First-principles data

Crystal	Space group	Case	Theory	Remark	Result
Fm-3m Ar (100)/Pm-3m CsPbCl3 (100) interface	-	-	r²SCAN+rVV10	-	work of interfacial separation 0.14 J/m2; shortest film–substrate distance 3.77 Å; interface dipole barrier 0.02 eV
Ni4BeSi	P4mm	(113) surface	r2SCAN meta-GGA	-	E_surf 2.0 J/m2
monolayer PtTeSe stacked on monolayer PtTeS	-	-	r²SCAN+rVV10	-	Eb 15.7 meV/Å^2; interfacial distance 3.19 Å; interfacial dipole step ΔV -0.202 eV
FeTi2O2(PO4)2	P2_1/c, #14	600 K	r²SCAN+U	-	frequency at 50% cumulative lattice thermal conductivity for 100 nm grains 85 cm⁻¹; frequency at 90% cumulative lattice thermal conductivity for 100 nm grains 687 cm⁻¹
Ca4MgAg3	P4/mmm, #123	-	r2SCAN meta-GGA	-	spectral width of the hyperbolic regime 0.00 eV; average imaginary part of the interband relative permittivity (800–2500 nm) 6.0
VMn2GaO6	R3, #146	(0001) biaxial strain, ε = +1.6%	DFT (PBEsol)	-	density of electronic states g(E) within roughly 0.2 eV on either side of the Fermi level 0.376 states/eV per atom; spin polarization ratio near the Fermi energy 99.74 %; largest local magnetic moment (spin contribution) 3.590 μB; strain energy 5.053 meV atom⁻¹; direction-averaged in-plane stress σip (positive for tension) 5.458 GPa
Mg6SiO8	Fm-3m	-	HSE06 hybrid DFT	-	calculated lowest direct bandgap 6.87 eV; mass density 3.50 g cm⁻³; decomposition energy ΔEd (compound minus competing phases) 39 meV atom⁻¹
AuGeSiP3	Cc, #9	-	r²SCAN+rVV10	-	heat of formation -0.1 eV atom⁻¹
SrAu11Cu	P-1, #2	V(Au)⁰ center (next to 9 Au and 1 Cu), supercell of 26 atoms	vdW-DF3-opt2	doubtful	density of electronic states g(E) within roughly 0.4 eV on either side of the Fermi level 0.271 states/eV per atom
amorphous Ga–Zn–Sn–In–O (12.6 at.% Ga, 12.1 at.% Zn, 9.7 at.% Sn, 6.1 at.% In and 59.5 at.% O)	-	-	r2SCAN meta-GGA	a learned potential made the glass	low-frequency dielectric constant 12.734
Ba6Ni7F26	Immm, #71	-	HSE06 hybrid DFT	-	calculated lowest direct bandgap 5.96 eV
Sc2HfZn8	C2/m, #12	-	r2SCAN meta-GGA	-	calculated VBM–CBM gap 0.0 eV